DFT results

Crystal, Symmetry, Case, Functional, Remark, Result
Cd6MgTe7, R3m, -, r2SCAN meta-GGA, -, lowest optical phonon at the zone centre (negative if imaginary) 16.60 cm⁻¹; mean lattice thermal conductivity at 300 K 4.497 W/(m K); lattice thermal conductivity across the c axis at 300 K 4.741 W/(m K); lattice thermal conductivity along the c axis at 300 K 4.009 W/(m K); mean lattice thermal conductivity at 300 K with a single isotope of each element 4.572 W/(m K)
C14H32N2O8P2, P-1, -, r2SCAN+rVV10, -, bulk over shear modulus 1.99; longitudinal sound speed 3.78 km/s; transverse sound speed 2.08 km/s; mean sound speed 2.32 km/s; Debye temperature 335 K; minimum lattice thermal conductivity 1.0 W/(m K)
C15H10Cl2O, P-1, "H vacancy (V_{H}), site multiplicity 2, Wyckoff letter i, coordinates 0.39, 0.85, 0.26", r2SCAN+rVV10 with HSE06 band edges, further charges may be stable, transition level above valence band (+1/0) 0.79 eV; transition level below conduction band (+1/0) 2.16 eV
W4S3Se5, P3m1, -2.4% (0001) biaxial strain, r2SCAN+D3(BJ), -, lowest optical phonon at the zone centre (negative if imaginary) 16.66 cm⁻¹
SF6, C2/m, "F vacancy, site 4i at 0.07 0 0.29, in the growth that favours it most", r2SCAN+rVV10 with HSE06 band edges, -, formation energy with Fermi level at valence band top (charge +1) -1.97 eV; formation energy with Fermi level at valence band top (charge 0) 1.22 eV; formation energy with Fermi level at valence band top (charge -1) 7.84 eV
molybdenum sulfide Mo3S4, P-1, -, r2SCAN meta-GGA, -, states at the Fermi level 0.27 per eV per atom
strontium titanium oxide Sr3Ti2O6, Immm, -, r2SCAN+U, -, density 4.86 g/cm³
scandium indium yttrium nitride Sc3InYN5, Imm2, -, PBE0, without LO-TO splitting, top optical phonon 643 cm⁻¹
Sr3RhTi2O9, P-3m1, -, r2SCAN meta-GGA, -, wavelength (dip in reflectance) 410 nm; reflectance (dip in reflectance) 21 %
Sr2Sc2Ge2O, I4/mmm, -, r2SCAN meta-GGA, -, wavelength (dip in reflectance) 580 nm; reflectance (dip in reflectance) 35 %
Ba2HfTiO6, P4mm, "Hf vacancy, in the growth that favours it most", r2SCAN with HSE06 band edges, further charges may be stable, formation energy with Fermi level in mid gap 2.04 eV
Ca3Y2Si3O12, Ia-3d, 300 K, r2SCAN meta-GGA, -, median free path (heat carriers) 14 nm; median speed (heat carriers) 3.4 km/s; median lifetime (heat carriers) 4.2 ps
PbZn3SSe3, Pmm2, -, DFT (PBEsol), -, lowest optical phonon at the zone centre (negative if imaginary) 14.90 cm⁻¹; mean electronic relative permittivity 8.071; long-wavelength refractive index (mean over directions) 2.841
silver nickel gallium fluoride Ag2NiGaF7, Imma, -, r2SCAN+U, -, electron mass (along a) 0.50 m_e; electron mass (along b) 0.52 m_e; electron mass (along c) 0.54 m_e
intermetallic Ca5AgAu4, P4/mmm, -, r2SCAN meta-GGA, -, states at Fermi level with spin-orbit coupling 0.65 per eV per atom
FrPtAtO6, P312, -, r2SCAN meta-GGA, -, mean electron mass 2.90 electron masses
palladium gold silicide PdAuSi, F-43m, -, r2SCAN meta-GGA, -, interband ε2 (3 eV) 3.5; interband ε2 (5 eV) 6.8
Co5(TeO3)4Br2, C2/c, -, HSE06 hybrid DFT, -, sizes of the largest moments within atomic spheres (Co) 2.60 μB
actinium rhodium chloride Ac2RhCl, R-3m, -, r2SCAN+rVV10, -, unscreened plasma energy of free electrons 2.06 eV; least unscreened plasma energy over polarisations 0.61 eV; lowest plasmon 11.78 eV; sunlight absorbed by an opaque piece 56 %; daylight through a 10 nm film 50 %; width of hyperbolic range 0.00 eV
minyulite (KAl2(PO4)2F·4H2O), -, -, r2SCAN+rVV10, -, nearest neighbours (H–O) 0.98 Å; nearest neighbours (P–O) 1.53 Å; nearest neighbours (Al–O) 1.80 Å; nearest neighbours (Al–F) 1.85 Å; nearest neighbours (K–O) 2.80 Å
intermetallic TiAgZnIn, P4mm, -, HSE06 hybrid DFT, -, density of states within about 0.2 eV of the Fermi level 0.382 states/eV per atom; mean Fermi velocity 5.490 10⁵ m/s
tantalum mononitride, I41md, holes in the valence band, HSE06 with spin–orbit coupling, -, Seebeck coefficient at 900 K (doping 1e+18 per cm³) 362 μV/K; Seebeck coefficient at 900 K (doping 1e+19 per cm³) 290 μV/K; Seebeck coefficient at 900 K (doping 1e+20 per cm³) 135 μV/K
Ni5GeB2, I4/mcm, -, r2SCAN meta-GGA, -, nearest neighbours (B–B) 1.90 Å; nearest neighbours (Ni–B) 2.10 Å; nearest neighbours (Ni–Ge) 2.38 Å
HfTi3Si2, Fmm2, -, PET-OMat-S (machine-learned potential), -, energy of formation -0.68 eV per atom